DFT results

| Compound | Space group | Functional | Volume of the unit cell [Å³] | Number of atoms in the cell |
|---|---|---|---|---|
| C13H10N4O5 | C2 | rVV10 | 614.6 | 64 |
| MnPd7 | Cmmm | GGA-PBEsol | 230.7 | 16 |